DFT results

ZnGe(SO₄)₃ in R3c, No. 161
functional: r²SCAN
energy separation ΔE to the next valence band: 0.00 eV

GeO₂N in Pm, No. 6
functional: r2SCAN+rVV10
remark: without LO-TO splitting
top zone-centre optical mode: 2409 cm⁻¹

C₁₁H₉F₂NO₂ in P1̄, No. 2
functional: r2SCAN+rVV10
hull distance: 262 meV per atom
cohesive energy of the solid: 5.10 eV per atom
ρ_calc: 1.61 g/cm³

cubic iridium(100) deposited on tetragonal hafnium silicate (101)
functional: r2SCAN+rVV10
shortest interfacial contact distance: 2.17 Å
interfacial dipole: 1.75 eV